At the r2SCAN level, tetragonal ScZr$_{2}$Ru$_{3}$ in P4/mmm shows a density of states at the Fermi level of 0.30 per eV per atom.